With HSE06, we obtain for Bi2Sb4O8Se in #2 a cell volume V of 330.1 Å³ and a number of formula units Z of 1. Calculations on Hf6PtSe2 in #189 with r2SCAN yield a cell volume V (Z = 1) of 175.1 Å³. Calculations on RhCd2 in #139 with r2SCAN yield a cell volume V (Z = 2) of 107.0 Å³ and a volume per atom of 17.84 Å³. Calculations on Ag2ZnC4N4S4 in #15 with PET-OMat-S (machine-learned potential) yield a cell volume V of 1348 Å³ and a number of atoms in the cell of 60. Calculations on AgS in #63 with PBE yield a cell volume V (24 atoms) of 540.7 Å³ and a volume per atom of 22.53 Å³. With r2SCAN, we obtain for SrCa5Mg4 in P4/mmm a cell volume V of 349.4 Å³, a number of formula units Z of 1 and a volume per atom of 34.94 Å³. Calculations on Hf2VAl3 in #166 with r2SCAN yield a cell volume V (hexagonal axes) of 312.1 Å³, a number of formula units Z of 3 and a volume per atom of 17.34 Å³. Calculations on Hf2TiGe2 in #127 with SCAN+rVV10 yield a cell volume V (Z = 2) of 174.3 Å³. Calculations on Mg3BN3 in P63/mmc with SOGGA yield a cell volume V (14 atoms) of 172.9 Å³ and a volume per atom of 12.35 Å³. With MACE-MPA-0 (machine-learned potential), we obtain for TiNb2MnP2 in Pmn21 a cell volume V of 169.4 Å³ and a number of formula units Z of 2. Calculations on V2Cu5Pd in P-4m2 with PBEsol yield a cell volume V (8 atoms) of 97.75 Å³. With PET-OMat-S (machine-learned potential), we obtain for anduoite (RuAs2) a cell volume V (6 atoms) of 103.1 Å³ and a volume per atom of 17.19 Å³.